r²SCAN+rVV10 gives InKBr₂ (R-3m, #166) a net magnetic moment of 0.00 μB per formula unit.